Calculated properties

| Compound | Space group | Functional | Result |
|---|---|---|---|
| Na2YPuO6 | R3 | r²SCAN | electron DOS mass m_de 10 m₀; effective conduction band density of states (300 K) 8.4e+20 cm^-3; energy separation to the next conduction band of the same spin 0.00 eV; m_h 4.1 m₀; hole DOS mass m_dh 12 m₀; effective density of states at the valence band edge at 300 K 1e+21 cm^-3 |
| BiCl6K3 | No. 14 | r²SCAN+rVV10 | electron DOS mass m_de 3.3 m₀; effective conduction band density of states (300 K) 1.5e+20 cm^-3; E_CB2 − E_CB1 0.00 eV; m_h 7.1 m₀; hole DOS mass m_dh 7.5 m₀; effective density of states at the valence band edge at 300 K 5.1e+20 cm^-3 |
| BaC2O6Pb | No. 15 | r²SCAN | electron DOS mass m_de 3.2 m₀; effective conduction band density of states (300 K) 1.4e+20 cm^-3; E_CB2 − E_CB1 0.12 eV; m_h 3.2 m₀; hole DOS mass m_dh 7.8 m₀; effective density of states at the valence band edge at 300 K 5.5e+20 cm^-3 |
| Dy3Li4TbTe8 | No. 166 | r²SCAN+rVV10 | electron DOS mass m_de 1.0 m₀; effective conduction band density of states (300 K) 2.6e+19 cm^-3; E_CB2 − E_CB1 0.00 eV; m_h 0.57 m₀; hole DOS mass m_dh 1.6 m₀; effective density of states at the valence band edge at 300 K 5.2e+19 cm^-3 |
| Ba4Nb2O12Te | No. 160 | r²SCAN | electron DOS mass m_de 2.1 m₀; effective conduction band density of states (300 K) 7.9e+19 cm^-3; E_CB2 − E_CB1 0.13 eV; m_h 5.1 m₀; hole DOS mass m_dh 12 m₀; effective density of states at the valence band edge at 300 K 1.1e+21 cm^-3 |
| CsPuO2(CO3) | P63/mmc | r²SCAN | electron DOS mass m_de 13 m₀; effective conduction band density of states (300 K) 1.2e+21 cm^-3; energy separation to the next conduction band of the same spin 0.00 eV; m_h 43 m₀; hole DOS mass m_dh 27 m₀; effective density of states at the valence band edge at 300 K 3.6e+21 cm^-3 |
| GaKNpO5 | No. 15 | r²SCAN | electron DOS mass m_de 3.6 m₀; effective conduction band density of states (300 K) 1.7e+20 cm^-3; energy separation to the next conduction band of the same spin 0.00 eV; hole DOS mass m_dh 43 m₀; effective density of states at the valence band edge at 300 K 7.2e+21 cm^-3; energy offset ΔE to the next same-spin valence band 0.00 eV |
| C12H16B2CaO6 | No. 2 | r²SCAN+rVV10 | electron DOS mass m_de 4.1 m₀; effective conduction band density of states (300 K) 2.1e+20 cm^-3; E_CB2 − E_CB1 0.00 eV; m_h 15 m₀; hole DOS mass m_dh 11 m₀; effective density of states at the valence band edge at 300 K 8.6e+20 cm^-3 |
| RaSe2 | C2/c | r²SCAN+rVV10 | electron DOS mass m_de 2.4 m₀; effective conduction band density of states (300 K) 9.2e+19 cm^-3; E_CB2 − E_CB1 0.00 eV; m_h 1.8 m₀; hole DOS mass m_dh 4.4 m₀; effective density of states at the valence band edge at 300 K 2.3e+20 cm^-3 |
| C4H8Cl4O2Te | No. 63 | r²SCAN+rVV10 | electron DOS mass m_de 3.2 m₀; effective conduction band density of states (300 K) 1.4e+20 cm^-3; E_CB2 − E_CB1 0.26 eV; m_h 2.1 m₀; hole DOS mass m_dh 4.4 m₀; effective density of states at the valence band edge at 300 K 2.4e+20 cm^-3 |
| CsF5PdRb2 | No. 127 | r²SCAN | electron DOS mass m_de 32 m₀; effective conduction band density of states (300 K) 4.6e+21 cm^-3; E_CB2 − E_CB1 0.00 eV; hole DOS mass m_dh 41 m₀; effective density of states at the valence band edge at 300 K 6.7e+21 cm^-3; splitting of the top two valence bands 0.00 eV |
| Ag2CdSiTe3S | Cm | r²SCAN+rVV10 | electron DOS mass m_de 0.14 m₀; effective conduction band density of states (300 K) 1.3e+18 cm^-3; E_CB2 − E_CB1 1.03 eV; m_h 0.61 m₀; hole DOS mass m_dh 1.1 m₀; effective density of states at the valence band edge at 300 K 2.9e+19 cm^-3 |
| BiMnF5 | C2/c | r²SCAN+U | electron DOS mass m_de 1.2 m₀; effective conduction band density of states (300 K) 3.5e+19 cm^-3; energy separation to the next conduction band of the same spin 1.49 eV; m_h 7.7 m₀; hole DOS mass m_dh 14 m₀; effective density of states at the valence band edge at 300 K 1.3e+21 cm^-3 |
| GeSn2Te3 | No. 164 | r²SCAN+rVV10 | electron DOS mass m_de 1.4 m₀; effective conduction band density of states (300 K) 4.2e+19 cm^-3; E_CB2 − E_CB1 0.00 eV; m_h 0.024 m₀; hole DOS mass m_dh 0.029 m₀; effective density of states at the valence band edge at 300 K 1.2e+17 cm^-3 |
| Rh2S3 | No. 148 | r²SCAN | electron DOS mass m_de 1.6 m₀; effective conduction band density of states (300 K) 5.1e+19 cm^-3; E_CB2 − E_CB1 0.00 eV; m_h 1.5 m₀; hole DOS mass m_dh 7.0 m₀; effective density of states at the valence band edge at 300 K 4.7e+20 cm^-3 |
| NaNiO4Pd | No. 74 | r²SCAN+U | electron DOS mass m_de 5.3 m₀; effective conduction band density of states (300 K) 3.1e+20 cm^-3; energy separation to the next conduction band of the same spin 0.00 eV; spin splitting between the conduction band edges 0.97 eV; m_h 2.8 m₀; hole DOS mass m_dh 3.6 m₀ |